Q: What does rev-vdW-DF2 give for TaTiSe4 [P2/m]?
A: The unit cell volume (6 atoms) is 130.3 Å³.

Task: estimate the r2SCAN-L result for Au2PdCuIn2 [P-4m2].
Answer: unit cell volume 123.3 Å³ and number of atoms in the cell 6